Computed values

| Formula | Space group | Case | lab value | Functional | Remark | Result |
|---|---|---|---|---|---|---|
| orthorhombic rubidium gadolinium manganese telluride RbGdMnTe3 | Cmcm | - | - | r2SCAN+rVV10 | - | E_hull 0.0 meV atom⁻¹; E_coh 3.98 eV per atom; theoretical density 5.43 g/cc; formation enthalpy with spin-orbit coupling -1.286 eV per atom |
| monoclinic KMgAsTe3 | P21/m | - | - | r2SCAN+rVV10 | - | E_hull 43 meV atom⁻¹; E_coh 2.88 eV per atom; theoretical density 4.35 g/cc; formation enthalpy with spin-orbit coupling -0.660 eV per atom |
| orthorhombic magnesium silver zinc antimonide Mg2Ag7ZnSb2 | Cmmm | - | - | r2SCAN | - | small-sphere absorption in water over the 400–700 nm range 17 μm²/μm³; small-sphere absorption in water over the 700–1350 nm range 5.0 μm²/μm³ |
| Ni_Ti at the C49-TiSi2(131)/Si(111) interface | - | 1.3×10¹⁴ per cm² | - | HSE06 | another sort of site lies lower; a nearly equal site gives another shift; an idealized interface; the same calculation in r2SCAN failed its lab check | interface segregation energy relative to bulk C49-TiSi2 -1.27 eV; ΔΦ_Bn (doped − undoped) 0.02 eV |
| orthorhombic barium bismuth iron sulfide Ba2BiFeS5 | Pnma | - | - | r2SCAN0 | - | formation energy from the elements -1.6 eV per atom |
| orthorhombic Dy-Pd-Ga compound DyPd2Ga | Pnma | - | - | r2SCAN | - | L* (CIELAB colour) 77; a* coordinate in CIELAB color space 3; yellowness (b*) 2; chroma (C*_ab) 4 |
| monoclinic AuGeAs | C2 | Sn_As, in the growth that favours it most | - | r2SCAN with HSE06 band edges | - | energy of defect formation with the Fermi level at the gap centre 0.62 eV |
| monoclinic nickel silver copper oxide NiAg2CuO4 | P2/m | +1% biaxial strain in the (001) plane | - | CHGNet 0.3.0 (machine-learned potential) | - | volume per atom 12 Å3/atom |
| trigonal Li2BaMnV2O8 | P-3 | - | - | r2SCAN+U | - | magnetic moment per atom 0.0 μB/atom |
| triclinic RbNbO3 | - | - | - | r2SCAN | - | compression modulus 45 GPa |
| monoclinic sodium rhenium oxide NaReO4 | P21/c | - | NaReO4 (I41/a): density = 5.39 g/cm³ (298 K) | r2SCAN+rVV10 | - | theoretical density 5.04 g/cc; energy relative to the most stable decomposition products 21 meV atom⁻¹; E_coh 5.40 eV per atom |
| monoclinic magnesium indium selenide MgIn4Se7 | P21 | - | - | HSEsol | - | volume per atom 28 Å3/atom |
| orthorhombic Ca-Pd-Cu compound CaPd6Cu6 | Immm | - | - | r2SCAN | - | unscreened Drude ħω_p 4.30 eV; lowest unscreened intraband plasma energy over electric-field directions 4.19 eV; lowest plasmon energy 7.54 eV; −ε_1/ε_2 at 633 nm 0.31; opaque-surface solar absorptance α_sol 38 %; T_vis of a 10 nm film 28 % |
| orthorhombic yttrium indium sulfide Y3InS6 | Cmc21 | -1.5% uniaxial strain along [100] | - | PBEsol | - | total energy per atom referenced to zero strain 1.938 meV atom⁻¹; uniaxial normal stress (compression negative) -1.774 GPa |
| rhombohedral cesium niobium chloride CsNbCl6 | R-3 | at 4 GPa | - | r2SCAN-L | - | volume per atom 24 Å3/atom |
| rhombohedral magnesium mercury oxide MgHgO2 | R-3m | at 600 K | - | r2SCAN | - | 50% thermal conductivity accumulation frequency at 100 nm grain size 106 1/cm; 90% thermal conductivity accumulation frequency at 100 nm grain size 273 1/cm |
| trigonal HfVS3Te | P3m1 | - | - | vdW-DF-C09 | - | volume per atom 21 Å3/atom |
| trigonal Sr-Mg-Ni-Sn compound Sr2MgNiSn6 | P-3m1 | - | - | r2SCAN | - | L* (CIELAB colour) 81; a* coordinate in CIELAB color space 2; yellowness (b*) -1; chroma (C*_ab) 3 |
| trigonal Ba-Sr-In compound Ba3Sr2In4 | P-3m1 | - | - | r2SCAN | - | reflectance dip wavelength 720 nm; reflectance at the dip 57 % |
| orthorhombic strontium gallium germanide Sr2GaGe | Amm2 | - | - | r2SCAN | - | bulk resistivity times mean free path along the axis where the product is largest 231 ×10⁻¹⁶ Ω m² |
| Ba4PbTeBr2 | P2/m | - | - | r2SCAN+rVV10 | - | interband ε_2 at 0.5 eV 4.6; interband ε_2 at 0.75 eV 5.1; interband ε_2 at 1 eV 6.3; interband ε_2 at 1.25 eV 5.6; interband ε_2 at 1.5 eV 5.3; interband ε_2 at 2 eV 4.6 |
| triclinic ytterbium silver oxide Yb3AgO6 | P-1 | - | - | r2SCAN shifted to the HSE06 gap | - | long-wavelength refractive index 2.35; optical dielectric constant 5.50; n at 589 nm 2.67; Δn(λ → ∞) 0.494; birefringence Δn at 589 nm 0.823; direct-transition absorption onset at α = 1 × 10⁴ cm⁻¹ 2.18 eV |
| hafnium zirconium oxide HfZrO4 | Pc | Vac_Zr, an ordered alloy | - | PBE0 | the host may rearrange around v_Zr(-1); v_Zr can rearrange into a lower defect | (−/2−) charge transition level above the VBM 2.23 eV |
| P21/m NbSe3(10-1) on top of Fm-3m Cu(110) | - | - | - | r2SCAN+rVV10 | - | work of separation (WoS) 1.17 J m-2; minimum interfacial distance 2.43 Å; contact potential difference Φ(NbSe3) − Φ(Cu) 0.186 eV |
| monoclinic calcium phosphide CaP2 | P21/c | - | - | r2SCAN | - | optical dielectric constant 9.07; ε_ion 7.51; refractive index n 3.01; refractive index anisotropy (Δn) 0.448; sub-bandgap reflectance 0.251; electronic polarizability α_e 11.5 Å³ per formula unit |
| tetragonal Co-Cu-Ag-Al compound Co2Cu2Ag3Al | P4mm | - | - | PBEsol | - | electronic density of states near the Fermi level (within about 0.4 eV) 0.778 states/eV per atom; maximum local spin moment 1.610 Bohr magnetons |
| monoclinic Sc-Ag-Ga compound ScAgGa | C2/m | - | - | r2SCAN | - | small-sphere absorption in water over the 400–700 nm range 19 μm²/μm³; small-sphere absorption in water over the 700–1350 nm range 6.6 μm²/μm³ |
| orthorhombic NaTl3Nb4O9(PO4)2 | Ama2 | - | - | r2SCAN | - | E_hull 0.0 meV atom⁻¹; E_coh 5.75 eV per atom; theoretical density 5.71 g/cc; formation enthalpy with spin-orbit coupling -2.470 eV per atom |
| tetragonal Sc-Zn-Al compound ScZn2Al | P4/mmm | - | - | r2SCAN | - | interband ε_2 at 0.5 eV 30; interband ε_2 at 0.75 eV 25; interband ε_2 at 1 eV 25; interband ε_2 at 1.25 eV 24; interband ε_2 at 1.5 eV 17; interband ε_2 at 2 eV 15 |
| tetragonal uranium copper phosphide UCuP2 | I4/mmm | - | - | r2SCAN | - | mean imaginary part of the interband dielectric function from 800 to 2500 nm 21 |
| monoclinic Pt-Cu-Au compound PtCu3Au4 | C2/m | - | - | r2SCAN | - | nearest-neighbour Cu–Au distance 2.66 Å; nearest-neighbour Pt–Cu distance 2.80 Å |
| double perovskite Sr2SmBiO6 | - | - | - | r2SCAN | 4f levels left out | E_hull 0.0 meV atom⁻¹; theoretical density 6.84 g/cc; formation enthalpy with spin-orbit coupling -2.580 eV per atom |